Within r2SCAN, the Mg-Cu-In compound MgCu₅In₇ (#44) is found to have an energy above the convex hull of 102 meV/atom, an energy of cohesion of 2.91 eV/atom, a total DOS at the Fermi energy of 0.28 per eV per atom, a bare Sommerfeld coefficient of 8.6 mJ/(mol K²) and a density of 7.81 g/cc.
LaCo2As2 (P4/nmm) was studied in r2SCAN, where its energy above the convex hull equals 85 meV/atom, its energy of cohesion equals 4.56 eV/atom, its total DOS at the Fermi energy equals 0.53 per eV per atom, its bare Sommerfeld coefficient equals 6.25 mJ/(mol K²) and its density equals 8.09 g/cc.
the yttrium hafnium copper germanide Y₂HfCu₄Ge₄ (#71) was studied in r2SCAN, where its energy above the convex hull equals 34 meV/atom, its energy of cohesion equals 4.74 eV/atom, its total DOS at the Fermi energy equals 0.25 per eV per atom, its bare Sommerfeld coefficient equals 6.6 mJ/(mol K²), its density equals 8.13 g/cc and its formation energy E_f calculated with spin–orbit coupling (SOC) equals -0.585 eV/atom.
Within r2SCAN, Sr3RhN3 (P63/m) is found to have an energy above the convex hull of 59 meV/atom, an energy of cohesion of 4.21 eV/atom, a total DOS at the Fermi energy of 0.45 per eV per atom, a bare Sommerfeld coefficient of 7.49 mJ/(mol K²) and a density of 5.01 g/cc.
the Fe-Co compound Fe₄Co₃ (#166) was studied in r2SCAN, where its energy above the convex hull equals 26 meV/atom, its energy of cohesion equals 4.87 eV/atom, its total DOS at the Fermi energy equals 0.39 per eV per atom, its bare Sommerfeld coefficient equals 6.51 mJ/(mol K²) and its density equals 8.32 g/cc.
the yttrium scandium antimonide YScSb₂ (#123) was studied in r²SCAN+rVV10, where its energy above the convex hull equals 39 meV/atom, its energy of cohesion equals 4.77 eV/atom, its total DOS at the Fermi energy equals 0.13 per eV per atom, its bare Sommerfeld coefficient equals 1.20 mJ/(mol K²), its density equals 5.70 g/cc and its formation energy E_f calculated with spin–orbit coupling (SOC) equals -1.231 eV/atom.
LaRuRh2B (P4/mmm) was studied in r2SCAN, where its energy above the convex hull equals 104 meV/atom, its energy of cohesion equals 5.99 eV/atom, its total DOS at the Fermi energy equals 0.68 per eV per atom, its bare Sommerfeld coefficient equals 8.05 mJ/(mol K²) and its density equals 9.83 g/cc.
the Sc-Mg-Ag compound Sc₃Mg₆Ag (#11) was studied in r2SCAN, where its energy above the convex hull equals 33 meV/atom, its energy of cohesion equals 2.57 eV/atom, its total DOS at the Fermi energy equals 0.55 per eV per atom, its bare Sommerfeld coefficient equals 13.0 mJ/(mol K²) and its density equals 2.92 g/cc.
the Sr-Cu compound SrCu₁₁ (#141) was studied in r2SCAN, where its energy above the convex hull equals 22 meV/atom, its energy of cohesion equals 3.73 eV/atom, its total DOS at the Fermi energy equals 0.31 per eV per atom, its bare Sommerfeld coefficient equals 8.9 mJ/(mol K²) and its density equals 7.97 g/cc.
Within r2SCAN, the Y-Zr-Ir-Ga compound YZrIr₂Ga₄ (#38) is found to have an energy above the convex hull of 51 meV/atom, an energy of cohesion of 5.21 eV/atom, a total DOS at the Fermi energy of 0.55 per eV per atom, a bare Sommerfeld coefficient of 10.32 mJ/(mol K²), a density of 10.09 g/cc and a formation energy E_f calculated with spin–orbit coupling (SOC) of -0.783 eV/atom.
the copper tin arsenide CuSnAs₂ (#31) was studied in r2SCAN, where its energy above the convex hull equals 74 meV/atom, its energy of cohesion equals 3.23 eV/atom, its total DOS at the Fermi energy equals 0.44 per eV per atom, its bare Sommerfeld coefficient equals 4.16 mJ/(mol K²), its density equals 5.81 g/cc and its formation energy E_f calculated with spin–orbit coupling (SOC) equals -0.002 eV/atom.
the Ta-Pd compound Ta₄Pd (#69) was studied in r2SCAN, where its energy above the convex hull equals 44 meV/atom, its energy of cohesion equals 7.31 eV/atom, its total DOS at the Fermi energy equals 0.95 per eV per atom, its bare Sommerfeld coefficient equals 11.25 mJ/(mol K²), its density equals 15.91 g/cc and its formation energy E_f calculated with spin–orbit coupling (SOC) equals -0.121 eV/atom.
Y2MnSi (Amm2) was studied in r2SCAN, where its energy above the convex hull equals 38 meV/atom, its energy of cohesion equals 4.55 eV/atom, its total DOS at the Fermi energy equals 0.73 per eV per atom, its bare Sommerfeld coefficient equals 6.88 mJ/(mol K²) and its density equals 4.62 g/cc.
Within r2SCAN, DyAsS (Pnma) is found to have an energy above the convex hull of 0.0 meV/atom, a total DOS at the Fermi energy of 0.006 per eV per atom, a bare Sommerfeld coefficient of 0.042 mJ/(mol K²) and a density of 7.22 g/cc.
the Mg-Pt-Al compound Mg₂PtAl₃ (#194) was studied in r2SCAN, where its energy above the convex hull equals 0.0 meV/atom, its energy of cohesion equals 3.86 eV/atom, its total DOS at the Fermi energy equals 0.27 per eV per atom, its bare Sommerfeld coefficient equals 3.78 mJ/(mol K²), its density equals 5.31 g/cc and its formation energy E_f calculated with spin–orbit coupling (SOC) equals -0.537 eV/atom.
the calcium ruthenium tin boride CaRu₂Sn₂B (#123) was studied in r2SCAN, where its energy above the convex hull equals 42 meV/atom, its energy of cohesion equals 4.94 eV/atom, its total DOS at the Fermi energy equals 0.32 per eV per atom, its bare Sommerfeld coefficient equals 4.56 mJ/(mol K²), its density equals 7.38 g/cc and its formation energy E_f calculated with spin–orbit coupling (SOC) equals -0.373 eV/atom.
Within r2SCAN, the Sr-Mg-In compound SrMgIn₂ (#63) is found to have an energy above the convex hull of 53 meV/atom, an energy of cohesion of 2.49 eV/atom, a total DOS at the Fermi energy of 0.40 per eV per atom, a bare Sommerfeld coefficient of 3.76 mJ/(mol K²) and a density of 5.02 g/cc.
Within r2SCAN, the copper zinc germanide Cu₃ZnGe (#2) is found to have an energy above the convex hull of 84 meV/atom, an energy of cohesion of 3.38 eV/atom, a total DOS at the Fermi energy of 0.24 per eV per atom, a bare Sommerfeld coefficient of 2.75 mJ/(mol K²) and a density of 8.18 g/cc.
Within r2SCAN, Sr2TaNb4O9 (P4/mmm) is found to have an energy above the convex hull of 8 meV/atom, an energy of cohesion of 6.75 eV/atom, a total DOS at the Fermi energy of 0.14 per eV per atom, a bare Sommerfeld coefficient of 5.3 mJ/(mol K²), a density of 6.98 g/cc and a formation energy E_f calculated with spin–orbit coupling (SOC) of -2.818 eV/atom.
Within r2SCAN, the molybdenum manganese boride Mo₂MnB₂ (#71) is found to have an energy above the convex hull of 70 meV/atom, an energy of cohesion of 5.80 eV/atom, a total DOS at the Fermi energy of 0.46 per eV per atom, a bare Sommerfeld coefficient of 5.45 mJ/(mol K²) and a density of 8.44 g/cc.
the plutonium telluride PuTe (#221) was studied in r²SCAN+rVV10, where its energy above the convex hull equals 29 meV/atom, its energy of cohesion equals 4.52 eV/atom, its total DOS at the Fermi energy equals 0.99 per eV per atom, its bare Sommerfeld coefficient equals 4.68 mJ/(mol K²), its density equals 11.19 g/cc and its formation energy E_f calculated with spin–orbit coupling (SOC) equals -1.344 eV/atom. In experiments on PuTe (NaCl type, Fm-3m), the density is 10.33 g/cm³ (X-ray density).
NiRuAl2 (P4/mmm) was studied in r2SCAN, where its energy above the convex hull equals 0.0 meV/atom, its energy of cohesion equals 5.31 eV/atom, its total DOS at the Fermi energy equals 0.19 per eV per atom, its bare Sommerfeld coefficient equals 1.76 mJ/(mol K²) and its density equals 7.10 g/cc.
the lanthanum iridium silicide La₂IrSi₃ (#191) was studied in r2SCAN, where its energy above the convex hull equals 0.0 meV/atom, its energy of cohesion equals 5.82 eV/atom, its total DOS at the Fermi energy equals 0.33 per eV per atom, its bare Sommerfeld coefficient equals 4.62 mJ/(mol K²), its density equals 7.06 g/cc and its formation energy E_f calculated with spin–orbit coupling (SOC) equals -0.989 eV/atom.
Within r2SCAN, the V-Cu-Ga compound V₁₂CuGa₃ (#47) is found to have an energy above the convex hull of 36 meV/atom, an energy of cohesion of 4.45 eV/atom, a total DOS at the Fermi energy of 0.98 per eV per atom, a bare Sommerfeld coefficient of 37.1 mJ/(mol K²) and a density of 6.73 g/cc.
Within r2SCAN, the La-Pt-In compound La₃PtIn₁₁ (#123) is found to have an energy above the convex hull of 2 meV/atom, an energy of cohesion of 3.53 eV/atom, a total DOS at the Fermi energy of 0.43 per eV per atom, a bare Sommerfeld coefficient of 15.0 mJ/(mol K²), a density of 8.01 g/cc and a formation energy E_f calculated with spin–orbit coupling (SOC) of -0.603 eV/atom.
Within r2SCAN, the dysprosium cobalt indium germanide Dy₇Co₄InGe₁₂ (#83) is found to have an energy above the convex hull of 0.0 meV/atom, a total DOS at the Fermi energy of 0.42 per eV per atom, a bare Sommerfeld coefficient of 24.0 mJ/(mol K²) and a density of 8.84 g/cc.
Within r2SCAN, the strontium manganese sulfide SrMn₄S₈ (#166) is found to have an energy above the convex hull of 35 meV/atom, an energy of cohesion of 4.01 eV/atom, a total DOS at the Fermi energy of 0.45 per eV per atom, a bare Sommerfeld coefficient of 13.9 mJ/(mol K²) and a density of 3.17 g/cc.
the Hf-Ti-Sn compound HfTiSn (#129) was studied in r2SCAN, where its energy above the convex hull equals 23 meV/atom, its energy of cohesion equals 5.18 eV/atom, its total DOS at the Fermi energy equals 0.49 per eV per atom, its bare Sommerfeld coefficient equals 3.48 mJ/(mol K²), its density equals 9.28 g/cc and its formation energy E_f calculated with spin–orbit coupling (SOC) equals -0.412 eV/atom.
TaFe6P4 (P-6m2) was studied in r2SCAN, where its energy above the convex hull equals 88 meV/atom, its energy of cohesion equals 4.87 eV/atom, its total DOS at the Fermi energy equals 0.54 per eV per atom, its bare Sommerfeld coefficient equals 14.0 mJ/(mol K²), its density equals 8.30 g/cc and its formation energy E_f calculated with spin–orbit coupling (SOC) equals -0.370 eV/atom.
the Hf-Mn compound HfMn₅ (#216) was studied in r2SCAN, where its energy above the convex hull equals 86 meV/atom, its energy of cohesion equals 3.76 eV/atom, its total DOS at the Fermi energy equals 0.67 per eV per atom, its bare Sommerfeld coefficient equals 9.42 mJ/(mol K²), its density equals 8.71 g/cc and its formation energy E_f calculated with spin–orbit coupling (SOC) equals -0.011 eV/atom.
Within r2SCAN, the thulium cobalt silicide Tm₅Co₄Si₁₄ (#14) is found to have an energy above the convex hull of 0.0 meV/atom, a total DOS at the Fermi energy of 0.28 per eV per atom, a bare Sommerfeld coefficient of 15.4 mJ/(mol K²), a density of 6.79 g/cc and a M_tot (excl. 4f) of 1.31 μB per formula unit.
Within r2SCAN, ErRh3Si2 (Imma) is found to have an energy above the convex hull of 0.0 meV/atom, a total DOS at the Fermi energy of 0.15 per eV per atom, a bare Sommerfeld coefficient of 2.16 mJ/(mol K²) and a density of 9.47 g/cc.